Compound	Symmetry	Method	Result
Pd5PtCu2	Pbam	DFT-r2SCAN	interband part of Im ε(ω) at a photon energy of 0.5 eV 88; interband part of Im ε(ω) at a photon energy of 0.75 eV 51; interband part of Im ε(ω) at a photon energy of 1 eV 34; interband part of Im ε(ω) at a photon energy of 1.25 eV 30; interband part of Im ε(ω) at a photon energy of 1.5 eV 26; interband part of Im ε(ω) at a photon energy of 2 eV 18
VMoRuPt	Pmmm	DFT-r2SCAN	interband part of Im ε(ω) at a photon energy of 0.5 eV 66; interband part of Im ε(ω) at a photon energy of 0.75 eV 39; interband part of Im ε(ω) at a photon energy of 1 eV 33; interband part of Im ε(ω) at a photon energy of 1.25 eV 37; interband part of Im ε(ω) at a photon energy of 1.5 eV 42; interband part of Im ε(ω) at a photon energy of 2 eV 37
Rh4GaSi3	R3	DFT-r2SCAN	interband part of Im ε(ω) at a photon energy of 3 eV 17; interband part of Im ε(ω) at a photon energy of 5 eV 11
La2Cu3SnGe4	P-4m2	DFT-r2SCAN	interband part of Im ε(ω) at a photon energy of 0.5 eV 68; interband part of Im ε(ω) at a photon energy of 0.75 eV 43; interband part of Im ε(ω) at a photon energy of 1 eV 37; interband part of Im ε(ω) at a photon energy of 1.25 eV 35; interband part of Im ε(ω) at a photon energy of 1.5 eV 30; interband part of Im ε(ω) at a photon energy of 2 eV 24